- Sc8IrGa2 (space group C2/m): r2SCAN calculated band-gap energy 0.00 eV
- RbMgScO3 (space group Cmcm): HSE06 calculated band-gap energy 5.77 eV
- Ti3AuN (space group P63/mmc): r2SCAN calculated band-gap energy 0.00 eV
- Y6PdSe2S3 (space group C2/m): HSE06 calculated band-gap energy 0.00 eV
- Sc2Co2Si (space group C2/c): r2SCAN calculated band-gap energy 0.00 eV
- RbLiPr2S4 (space group Cmcm): r2SCAN+rVV10 (remark: 4f levels left out) calculated band-gap energy 2.04 eV
- ordered In0.75Ga0.25Se (space group R3m), +3% biaxial strain in the (0001) plane: HSE06+D3(BJ) calculated band-gap energy 0.49 eV
- CuCd2AlS4 (space group I-4): DD-RSH-CAM with spin-orbit coupling calculated band-gap energy 3.02 eV